DFT results

Within DFT (r2SCAN), V_Pd (q = 0) in LaPdAl3 (I4mm) (Pd-rich growth conditions) is found to have a ΔEf without atomic relaxation of 2.89 eV and a change in net magnetisation of 0.0 μ_B.

V_La (q = 0) in La6HfO12 (R-3) (La-rich growth conditions) was studied in DFT (r2SCAN), where its defect formation energy equals 10.58 eV.

LuPdSn (P-62m) was studied in DFT (r2SCAN), where its (ρλ)_max (worst transport axis) equals 37.3 ×10⁻¹⁶ Ω m².

PbSc2Se4 (Pnma) was studied in r²SCAN+rVV10, where its formation enthalpy equals -1.59 eV atom⁻¹.

cobalt(II) telluride (CoTe) (I4/m) was studied in DFT (r2SCAN), where its average DOS within approximately ±0.2 eV of the Fermi level equals 0.724 states/eV per atom, its Voigt–Reuss–Hill shear modulus equals 39.72 GPa, its Hill-averaged Young's modulus equals 104.9 GPa, its elastic stiffness c11 equals 123.4 GPa, its elastic stiffness c12 equals 86.52 GPa and its elastic stiffness c13 equals 64.96 GPa.

Mn3VO8 (Cmc21) was studied in r²SCAN+U, where its phonon cut-off frequency ν_max equals 729 1/cm, its maximum longitudinal phonon frequency at the Gamma point equals 729 1/cm, its average phonon frequency equals 428 1/cm, its Debye temperature from the mean phonon frequency equals 821 K, its largest phonon band gap equals 0 1/cm and its vibrational zero-point energy equals 79.6 meV/atom.

Within DFT (r2SCAN), Ca3AgAl3Ge2 (P-62m) is found to have an unsigned quadrupole coupling constant (QCC) of Ge of 60.4 MHz and a highest-frequency Ge NQR line of 10.1 MHz.

Within DFT (r2SCAN), ErNi2B2C (I4/mmm) is found to have a shortest B–C bond length of 1.49 angstrom, a shortest Ni–B bond length of 2.07 angstrom and a shortest Er–C bond length of 2.46 angstrom.